{"formula": "rhombohedral Rh3Bi2S2", "sg": "#166", "xc": "r²SCAN", "mean Bader charge (Rh) [e]": -0.09, "mean Bader charge (Bi) [e]": 0.76, "mean Bader charge (S) [e]": -0.62}
{"formula": "tetragonal Sc2NiPdC", "sg": "#123", "xc": "r²SCAN", "mean Bader charge (Sc) [e]": 1.66, "mean Bader charge (Ni) [e]": -0.12, "mean Bader charge (Pd) [e]": -1.52, "mean Bader charge (C) [e]": -1.68}
{"formula": "monoclinic PbBiVO5", "sg": "#12", "xc": "r²SCAN", "mean Bader charge (Pb) [e]": 1.48, "mean Bader charge (Bi) [e]": 1.99, "mean Bader charge (V) [e]": 2.24, "mean Bader charge (O) [e]": -1.14}
{"formula": "monoclinic PdHfSe2", "sg": "#14", "xc": "r2SCAN+rVV10", "mean Bader charge (Pd) [e]": -0.39, "mean Bader charge (Hf) [e]": 1.95, "mean Bader charge (Se) [e]": -0.78}